r2SCAN+rVV10 with HSE06 band edges gives tungsten replacing tantalum (WTa) in TaI₂Cl₃ (P1̄) a zero-phonon line energy E_ZPL for capture of an electron by the defect with charge +1 of 1.68 eV, a lattice relaxation energy for electron capture by the +1 charge state of 0.25 eV, an avg. phonon energy (e⁻ capture at q = +1) of 25 meV, a lower-bound estimate of the Huang–Rhys parameter S for electron trapping in charge state +1 of 9.9, a configuration-coordinate crossing-point barrier for electron capture by the +1 charge state of 2.10 eV and a peak emission energy E_em for electron capture at charge +1 (if radiative) of 1.44 eV. WC gives CaTiF₆ (calcium fluorotitanate) (Fm3̄m) (remark: doubtful) a conduction-band effective mass of 4.29 m_e. r2SCAN+rVV10 predicts that AgMg₂AlTe₄ (I4̄2m) (evaluated at temperature T = 300 K) has a frequency at which the normalised accumulated lattice thermal conductivity reaches 50% of 24 cm⁻¹ and a frequency at which the normalised accumulated lattice thermal conductivity reaches 90% of 71 cm⁻¹. r2SCAN predicts that SrAg₂F₆ (P2₁/m) has an energy above the convex hull of 66 meV atom⁻¹, an atomisation energy per atom of 3.67 eV per atom and a calculated density of 5.19 g/cc. r2SCAN predicts that α-gallium sesquioxide has a Ga root mean square displacement (1D RMSD) at 0 K of 0.035 Å and an O root mean square displacement (1D RMSD) at 0 K of 0.050 Å. r2SCAN gives Zr₆PtBi₂ (P6̄2m) a volume per atom of 22.8 Å3/atom. r2SCAN+rVV10 with HSE06 band edges gives the AlAs(111)B [F4̄3m]/Zn₃Mo₂O₉(001) [P2₁/m] heterointerface, coincidence cell 2 a valence band step from Zn₃Mo₂O₉ to AlAs of 2.09 eV and a conduction band step from Zn₃Mo₂O₉ to AlAs of -0.338 eV. r2SCAN+rVV10 predicts that In₀.₄₁Sn₀.₄Ga₀.₁₉O₁.₇ glass (remark: a learned potential made the glass) has a mass density (ρ) of 6.49 g/cc. r2SCAN+rVV10 predicts that Ba₂ZnSb₂(010) [Ibam] with a Nb₂Se(001) [C2/m] overlayer has a minimum atom–atom distance between film and substrate of 3.13 Å and a dipole potential step across the interface of 0.902 eV. r2SCAN predicts that Li₃Y₂PaS₆ (C2/m) has a N(E_F) including spin-orbit coupling of 0.42 per eV per atom. r2SCAN gives ordered BaAu₃In₀.₅Al₀.₅ (C2/m) an electric field gradient (EFG) V_zz at barium nuclei of 2.66 ×10²¹ V/m², an electric field gradient asymmetry η at the barium nucleus of 0.25, a size of the Ba NMR quadrupolar coupling C_Q of 15.2 MHz, a highest-frequency Ba NQR line of 7.66 MHz, an electric field gradient (EFG) V_zz at indium nuclei of 10.5 ×10²¹ V/m² and an electric field gradient asymmetry η at the indium nucleus of 0.77. r2SCAN predicts that the (100) surface of Sr₂Pb₂EuCu₃O₈ (P4/mmm) (top layer Sr₂EuCuO₄, then Pb₂Cu₂O₄) has a vacuum work function of 3.43 eV. PBEsol predicts that TlMgGaCl₆ (P312) has a lowest zone-centre optic mode frequency (negative when imaginary) of 39.16 cm⁻¹, an average electronic part of the relative permittivity of 3.346, a n_avg (long-wavelength limit, mean over directions) of 1.829 and an extraordinary minus ordinary refractive index of 0.010. r2SCAN gives Zr₃Ni₄Ge₄ (Immm) a Zr 4d PDOS at E_F (states/eV/Zr atom) of 0.30, a Ni 3d PDOS at E_F (states/eV/Ni atom) of 0.37, a Ge 4s PDOS at E_F (states/eV/Ge atom) of 0.013 and a Ge 4p PDOS at E_F (states/eV/Ge atom) of 0.14. r2SCAN gives HfTaAs (Pnma) a net spin moment of 0.00 Bohr magnetons per atom. r2SCAN+U gives Li8Mn4O11 (P1) a conduction-band effective mass of 38.00 m_e.